compound	symmetry	system	theory	remark	result
Bi2Ge3Se6	R3m	n-type carriers	r2SCAN + spin-orbit coupling	The undoped crystal's own electrons and holes change the coefficient by 10 μV/K or more up to 10²¹ per cm³ at 300 K, up to 10²¹ at 600 K and up to 10²¹ at 900 K, and the second set's often at heavier doping and lower temperature too. Those values hang on the overlap, and on giving electrons and holes the same relaxation time. r2SCAN can close a real gap. HSE06 gives these bands no gap	Seebeck coefficient α for a doping density of 1e+18/cm³ at room temperature -2 uV/K; Seebeck coefficient α for a doping density of 1e+19/cm³ at room temperature -2 uV/K; Seebeck coefficient α for a doping density of 1e+20/cm³ at room temperature -1 uV/K
WAlB MAB phase	-	n-type carriers	HSE06 + spin-orbit coupling	-	Seebeck coefficient α for a doping density of 1e+18/cm³ at room temperature -16 uV/K; Seebeck coefficient α for a doping density of 1e+19/cm³ at room temperature -16 uV/K; Seebeck coefficient α for a doping density of 1e+20/cm³ at room temperature -16 uV/K; Seebeck coefficient α for a doping density of 1e+21/cm³ at room temperature -16 uV/K
LaInGeS4	P2_1	n-type carriers	HSE06 + spin-orbit coupling	-	Seebeck coefficient α for a doping density of 1e+18/cm³ at room temperature -546 uV/K; Seebeck coefficient α for a doping density of 1e+19/cm³ at room temperature -352 uV/K; Seebeck coefficient α for a doping density of 1e+20/cm³ at room temperature -178 uV/K; Seebeck coefficient α for a doping density of 1e+21/cm³ at room temperature -39 uV/K
LaVO4	P21/c	holes	r2SCAN + spin-orbit coupling	-	Seebeck coefficient α for a doping density of 1e+18/cm³ at room temperature 668 uV/K; Seebeck coefficient α for a doping density of 1e+19/cm³ at room temperature 470 uV/K; Seebeck coefficient α for a doping density of 1e+20/cm³ at room temperature 277 uV/K; Seebeck coefficient α for a doping density of 1e+21/cm³ at room temperature 112 uV/K
BaHf(PO4)2	P-3m1	p-type conduction	HSE06 + spin-orbit coupling	The holes are so heavy that they may hop rather than move in bands, which the calculation assumes	Seebeck coefficient α for a doping density of 1e+18/cm³ at room temperature 805 uV/K; Seebeck coefficient α for a doping density of 1e+19/cm³ at room temperature 606 uV/K; Seebeck coefficient α for a doping density of 1e+20/cm³ at room temperature 408 uV/K; Seebeck coefficient α for a doping density of 1e+21/cm³ at room temperature 211 uV/K
Ho2Be2SiO7	P-42_1m	p-type conduction	hybrid DFT (HSE06)	The holes are so heavy that they may hop rather than move in bands, which the calculation assumes	Seebeck coefficient α for a doping density of 1e+18/cm³ at room temperature 789 uV/K; Seebeck coefficient α for a doping density of 1e+19/cm³ at room temperature 590 uV/K; Seebeck coefficient α for a doping density of 1e+20/cm³ at room temperature 393 uV/K; Seebeck coefficient α for a doping density of 1e+21/cm³ at room temperature 203 uV/K
RbCaAs	P4/nmm	p-type conduction	HSE06 + spin-orbit coupling	-	Seebeck coefficient α for a doping density of 1e+18/cm³ at room temperature 767 uV/K; Seebeck coefficient α for a doping density of 1e+19/cm³ at room temperature 568 uV/K; Seebeck coefficient α for a doping density of 1e+20/cm³ at room temperature 371 uV/K; Seebeck coefficient α for a doping density of 1e+21/cm³ at room temperature 179 uV/K
SrMgSn	Pnma	p-type conduction	r2SCAN + spin-orbit coupling	The undoped crystal's own electrons and holes change the coefficient by 10 μV/K or more up to 10¹⁹ per cm³ at 300 K, up to 10²⁰ at 600 K and up to 10²⁰ at 900 K, and the second set's often at heavier doping and lower temperature too. Those values, of which some even have their sign reversed, hang on the overlap, and on giving electrons and holes the same relaxation time. r2SCAN can close a real gap. HSE06 gives these bands no gap	Seebeck coefficient α for a doping density of 1e+18/cm³ at room temperature -25 uV/K; Seebeck coefficient α for a doping density of 1e+19/cm³ at room temperature 14 uV/K; Seebeck coefficient α for a doping density of 1e+20/cm³ at room temperature 66 uV/K; Seebeck coefficient α for a doping density of 1e+21/cm³ at room temperature 25 uV/K
LiNb3O8	Cmcm	p-type conduction	HSE06 + spin-orbit coupling	The holes are so heavy that they may hop rather than move in bands, which the calculation assumes	Seebeck coefficient α for a doping density of 1e+18/cm³ at room temperature 735 uV/K; Seebeck coefficient α for a doping density of 1e+19/cm³ at room temperature 537 uV/K; Seebeck coefficient α for a doping density of 1e+20/cm³ at room temperature 338 uV/K; Seebeck coefficient α for a doping density of 1e+21/cm³ at room temperature 143 uV/K
CaThBr6	Pmma	p-type conduction	r2SCAN + spin-orbit coupling	-	Seebeck coefficient α for a doping density of 1e+18/cm³ at room temperature 536 uV/K; Seebeck coefficient α for a doping density of 1e+19/cm³ at room temperature 340 uV/K; Seebeck coefficient α for a doping density of 1e+20/cm³ at room temperature 156 uV/K; Seebeck coefficient α for a doping density of 1e+21/cm³ at room temperature 32 uV/K
K4P3	Cmcm	electrons	HSE06 + spin-orbit coupling	-	Seebeck coefficient α for a doping density of 1e+18/cm³ at room temperature 0 uV/K; Seebeck coefficient α for a doping density of 1e+19/cm³ at room temperature 0 uV/K; Seebeck coefficient α for a doping density of 1e+20/cm³ at room temperature 0 uV/K; Seebeck coefficient α for a doping density of 1e+21/cm³ at room temperature 2 uV/K
ZnBeGe2N4	I-4	p-type conduction	r2SCAN + spin-orbit coupling	-	Seebeck coefficient α for a doping density of 1e+18/cm³ at room temperature 602 uV/K; Seebeck coefficient α for a doping density of 1e+19/cm³ at room temperature 404 uV/K; Seebeck coefficient α for a doping density of 1e+20/cm³ at room temperature 216 uV/K; Seebeck coefficient α for a doping density of 1e+21/cm³ at room temperature 90 uV/K